{"compound": "NiCoP4O12", "space_group": "C2/c", "system": "absolute temperature 300 K", "method": "r2SCAN+U", "median velocity of the phonons responsible for heat conduction [km/s]": 2.9, "thermal-conductivity-weighted median phonon lifetime [ps]": 3.7}